First-principles data

When SbS$_{2}$ in P2$_{1}$ is calculated with r2SCAN+rVV10, the cell volume V is 577.2 Å³ and the number of formula units Z is 8.
We ran PET-OMAD-S (machine-learned potential) on PdF4 in I41md and found that its volume of the unit cell is 255.4 Å³ and its number of formula units Z is 4.
We ran r²SCAN on Hf5C3N2 in R-3m and found that its volume of the unit cell (hexagonal axes, 30 atoms) is 364.5 Å³ and its volume per atom is 12.15 Å³.
When cubic Laves phase HfNi$_{2}$ is calculated with PET-OMat-S (machine-learned potential), the unit cell volume is 328.9 Å³, the number of formula units Z is 8 and the volume per atom is 13.70 Å³.
We ran GGA-PBEsol on Nb$_{5}$C$_{4}$N in R$\bar{3}$m and found that its cell volume (hexagonal axes) is 327.7 Å³ and its number of atoms in the cell is 30.
When SrHg$_{3}$Ga in I4mm is calculated with MACE-MPA-0 (machine-learned potential), the conventional cell volume (Z = 2) is 270.3 Å³.
When TaMoS2Se2 in P-6m2 is calculated with PBE+D3(BJ), the cell volume V is 115.4 Å³, the number of formula units Z is 1 and the volume per atom is 19.23 Å³.
When VCr in Cmmm is calculated with GGA-PBEsol, the cell volume is 47.65 Å³, the number of atoms in the cell is 4 and the volume per atom is 11.91 Å³.
We ran GGA-PBEsol on aluminium sulfide in Cc (remark: doubtful) and found that its unit-cell volume is 424.6 Å³ and its number of atoms in the cell is 20.
We ran MACE-MPA-0 (machine-learned potential) on NiAgAl$_{2}$ in R3m and found that its volume of the unit cell (hexagonal axes, Z = 3) is 180.6 Å³.
When TmCuGa in Imm2 is calculated with r²SCAN, the cell volume is 647.6 Å³ and the number of atoms in the cell is 36.
When PtSi$_{5}$C$_{5}$Sn in P3m1 is calculated with SevenNet-l3i5 (machine-learned potential), the unit cell volume (Z = 1) is 151.7 Å³.
When TaW$_{2}$MoN$_{4}$ in P$\bar{3}$m1 is calculated with r²SCAN, the unit cell volume (Z = 1) is 82.02 Å³.
When LaMnAsO$_{6}$ in P312 is calculated with HSE, the cell volume is 109.2 Å³ and the number of formula units Z is 1.
We ran r²SCAN on Pb$_{2}$GeSe$_{4}$ in Ama2 and found that its volume of the conventional unit cell is 803.0 Å³ and its number of atoms in the cell is 28.
We ran r²SCAN on W$_{7}$Mo in R$\bar{3}$m and found that its unit-cell volume (hexagonal axes) is 762.2 Å³ and its number of formula units Z is 6.
When Ag$_{2}$Hg$_{3}$S$_{4}$ in I222 is calculated with r²SCAN, the unit-cell volume (18 atoms) is 461.5 Å³.
We ran r²SCAN on orthoferrite TbFeO$_{3}$ and found that its cell volume is 225.4 Å³ and its number of atoms in the cell is 20.
When K$_{3}$Li$_{4}$Ba$_{4}$Zn$_{4}$GaF$_{24}$ in R3m is calculated with r²SCAN, the unit cell volume (hexagonal axes, 120 atoms) is 1566 Å³ and the volume per atom is 13.05 Å³.
When LuGa2AlS6 in R3 is calculated with GGA-PBEsol, the unit-cell volume (hexagonal axes) is 574.2 Å³ and the number of atoms in the cell is 30.
We ran MACE-MPA-0 (machine-learned potential) on Sn6S5Se in P-3m1 and found that its unit cell volume (Z = 1) is 306.8 Å³.
We ran GGA-PBE on palladium sulfide in P6$_{3}$mc and found that its volume of the conventional unit cell is 78.17 Å³ and its number of atoms in the cell is 4.
When InSb$_{2}$Se$_{3}$ in C2/m is calculated with r2SCAN+rVV10, the unit cell volume is 684.5 Å³ and the number of atoms in the cell is 24.
We ran r²SCAN on Rh$_{2}$CuInB in P4/mmm and found that its volume of the conventional unit cell (5 atoms) is 67.45 Å³.
When La3AlC in Pm-3m is calculated with GGA-PBE, the unit-cell volume (5 atoms) is 141.0 Å³.
When Sr$_{2}$Mn$_{3}$As$_{2}$O$_{2}$ in I4/mmm is calculated with PET-OMat-S (machine-learned potential), the unit cell volume (Z = 2) is 351.3 Å³ and the volume per atom is 19.52 Å³.
When NbP2 in C2/m is calculated with HSE, the cell volume (Z = 4) is 187.9 Å³ and the volume per atom is 15.66 Å³.
When BaRaCaSeO$_{6}$ in F$\bar{4}$3m is calculated with PBEsol+D3(BJ), the cell volume V (40 atoms) is 542.2 Å³ and the volume per atom is 13.55 Å³.
When CsBaSn4 in F-43m is calculated with r²SCAN, the unit cell volume is 799.0 Å³ and the number of formula units Z is 4.
We ran HSE on InAlO$_{3}$ in R3c and found that its volume of the conventional unit cell (hexagonal axes) is 304.2 Å³ and its number of atoms in the cell is 30.
We ran GGA-PBEsol on ullmannite-type IrBiTe and found that its volume of the unit cell is 277.1 Å³ and its number of formula units Z is 4.
We ran PBE0 on cesium triborate in P2$_{1}$2$_{1}$2$_{1}$ and found that its unit-cell volume (Z = 4) is 504.7 Å³ and its volume per atom is 14.02 Å³.